Computed values

Task: estimate the r2SCAN result for intermetallic La3Ni4Ga2 [C2/m].
Answer: ΔE_hull 18 meV/atom, energy of cohesion 4.49 eV atom⁻¹, density of states at the Fermi level 0.78 per eV per atom, bare electronic specific heat coefficient γ 16.65 mJ/(mol K²) and mass density 7.46 g/cc

Task: estimate the r2SCAN result for HfZr2NiPt2Al3 [Amm2].
Answer: ΔE_hull 4 meV/atom, energy of cohesion 5.93 eV atom⁻¹, density of states at the Fermi level 0.22 per eV per atom, bare electronic specific heat coefficient γ 4.68 mJ/(mol K²), mass density 9.66 g/cc and energy of formation including the spin-orbit interaction -0.983 eV atom⁻¹